ordered Hf0.25Zr0.75O2 (space group #21) was studied in GGA-PBEsol, where its unit-cell volume (24 atoms) equals 339.0 Å³.

V2WC2 (space group #166) was studied in TPSS, where its volume of the conventional unit cell (hexagonal axes, 15 atoms) equals 161.6 Å³ and its volume per atom equals 10.77 Å³.

AuPd2Sc3 (space group #123) was studied in HSE, where its unit cell volume equals 111.1 Å³ and its number of atoms in the cell equals 6.

Within PET-OMat-S (machine-learned potential), VTl2CS (space group #187) is found to have a conventional cell volume of 102.0 Å³ and a number of formula units Z of 1.

Li (space group #229) was studied in optB86b-vdW, where its unit cell volume equals 40.78 Å³ and its number of atoms in the cell equals 2.

C (space group #166) was studied in DFT-LDA, where its cell volume V (hexagonal axes, 12 atoms) equals 106.2 Å³ and its volume per atom equals 8.847 Å³.

Within r²SCAN, Co2Fe8Si (space group #12) is found to have a unit-cell volume (Z = 2) of 252.3 Å³.

Within GGA-PBEsol, SiO2 (space group #14) is found to have a cell volume V (24 atoms) of 354.5 Å³ and a volume per atom of 14.77 Å³.

SnAlAuS4 (space group #82) was studied in GGA-PBEsol, where its volume of the unit cell (14 atoms) equals 319.2 Å³.

Within r²SCAN, NbTaCN (space group #186) is found to have a cell volume V of 89.28 Å³ and a number of formula units Z of 2.

Within r2SCAN+rVV10, GeSe2O8 (space group #12) is found to have a conventional cell volume (Z = 2) of 296.8 Å³.

Within r²SCAN, CdZrF6 (space group Fm-3m) is found to have a unit cell volume (32 atoms) of 606.1 Å³.